First-principles data

DFT-r2SCAN predicts that monoclinic tungsten(VI) oxide [P2<sub>1</sub>/c] (at 5 GPa) has a frequency of the lowest Γ-point optical mode (negative values denote imaginary frequencies) of 49.16 cm^-1.

r²SCAN+rVV10 predicts that Cmc21 Gd3GaO6(110) on R-3m KHoS2(0001) has a work of separation of 0.75 J/m², a shortest interatomic distance across the interface of 2.49 Å and a dipole-induced potential shift at the interface of 1.56 eV.